First-principles data

DFT (r2SCAN) gives MgTi₂Pt₃ (space group Cmmm, No. 65) a unit cell volume (24 atoms) of 370.3 Å³ and a volume per atom of 15.43 Å³.
r2SCAN+rVV10+SOC gives PbGeBr₄ (space group P2/m, No. 10) a unit cell volume of 191.7 Å³ and a number of atoms in the cell of 6.
DFT (r2SCAN) gives TaWCN (space group Pmm2, No. 25) a unit cell volume of 42.44 Å³ and a number of atoms in the cell of 4.
DFT (PBE) predicts that NaOH (space group I4/m) has a unit cell volume of 278.2 Å³ and a number of atoms in the cell of 24.
DFT (r2SCAN) predicts that K2TaO3F (space group I4mm) has a unit cell volume of 213.8 Å³, a number of formula units Z of 2 and a volume per atom of 15.27 Å³.
SCAN predicts that Cs2K2Mg4Sb3As (space group I4mm) has a unit cell volume of 802.9 Å³ and a number of formula units Z of 2.
PET-MAD-S 1.6 (machine-learned potential) gives Zr₂PdSi₂ (space group Immm, No. 71) a unit cell volume (10 atoms) of 168.8 Å³.
PET-OMAD-S (machine-learned potential) predicts that Hf₃ZrO₈ (space group Amm2, No. 38) has a unit cell volume of 262.1 Å³, a number of formula units Z of 2 and a volume per atom of 10.92 Å³.
DFT (PBEsol) gives CsRbLi₂BrCl₃ (space group Cm, No. 8) a unit cell volume of 459.1 Å³ and a number of formula units Z of 2.
rVV10 gives ZrTiS4 (space group P2/m) a unit cell volume (6 atoms) of 127.9 Å³.
DFT (PBEsol) predicts that CoIr₃Sn₄ (space group R3, No. 146) has a unit cell volume (hexagonal axes, 24 atoms) of 401.9 Å³.
HSE06+D3(BJ) predicts that Th₃Te₃H₃IBr₂ (space group Cm, No. 8) has a unit cell volume of 610.1 Å³, a number of formula units Z of 2 and a volume per atom of 25.42 Å³.
DFT (LDA) gives Hf₃Si₂ (space group P4/mbm, No. 127) a unit cell volume of 171.9 Å³, a number of atoms in the cell of 10 and a volume per atom of 17.19 Å³.
DFT (PBEsol) predicts that RbSCN (space group Pmc2₁, No. 26) has a unit cell volume (8 atoms) of 184.6 Å³.
DFT (r2SCAN) predicts that Mg₃PdPt₂In₃ (space group P6̄2m, No. 189) has a unit cell volume of 168.1 Å³ and a number of formula units Z of 1.
DFT (r2SCAN) predicts that SrIn₄P (space group Cmcm, No. 63) has a unit cell volume (24 atoms) of 673.2 Å³.
DFT (PBEsol) gives YSc₂Hf₃C₃N₃ (space group Cm, No. 8) a unit cell volume of 295.1 Å³ and a number of formula units Z of 2.
SevenNet-0 (machine-learned potential) gives SrScAgSe3 (space group Cmcm) a unit cell volume of 582.7 Å³ and a number of atoms in the cell of 24.
DFT (PBEsol) gives ordered MnS₀.₅Se₀.₅ (space group C2/m, No. 12) a unit cell volume (8 atoms) of 137.4 Å³.
DFT (PBEsol) gives ScInN2 (space group P4/mmm) a unit cell volume of 47.42 Å³ and a number of formula units Z of 1.
DFT (r2SCAN) gives CaTb₃Y₁₂N₁₆ (space group P4/mmm, No. 123) a unit cell volume of 953.0 Å³ and a number of formula units Z of 2.
DFT (r2SCAN) predicts that Hf₃ZnN (space group Cmcm, No. 63) has a unit cell volume (20 atoms) of 325.8 Å³.
r2SCAN+D3(BJ) predicts that Mg₃Te₂Se (space group Immm, No. 71) has a unit cell volume (12 atoms) of 286.2 Å³.
r2SCANh gives Zn₁₀Si₉P₁₆Te₄ (space group I4̄, No. 82) a unit cell volume (Z = 2) of 1593 Å³.
DFT (r2SCAN) predicts that BaWPO₆ (space group P312, No. 149) has a unit cell volume (Z = 1) of 124.1 Å³.
DFT (PBE) gives rhombohedral Sb (space group R3̄m, No. 166) a unit cell volume (hexagonal axes, 6 atoms) of 190.7 Å³ and a volume per atom of 31.78 Å³.
HSE12s predicts that AuPt₂ (space group C2/m, No. 12) has a unit cell volume of 191.5 Å³, a number of formula units Z of 4 and a volume per atom of 15.96 Å³.
DFT (r2SCAN) gives BaBOF₃ (space group P2₁/c, No. 14) a unit cell volume (Z = 4) of 310.8 Å³ and a volume per atom of 12.95 Å³.
DFT (r2SCAN) gives ZnSe (space group Pmmn, No. 59) a unit cell volume of 294.6 Å³ and a number of atoms in the cell of 12.
DFT (PBE) predicts that In₄ClSe₂S (space group Cm, No. 8) has a unit cell volume (Z = 2) of 466.2 Å³.
DFT (r2SCAN) predicts that WPd₄ (space group I4/m, No. 87) has a unit cell volume of 148.0 Å³ and a number of formula units Z of 2.
DFT (PBEsol) gives Mg₆AuSb (space group Amm2, No. 38) a unit cell volume of 343.1 Å³ and a number of atoms in the cell of 16.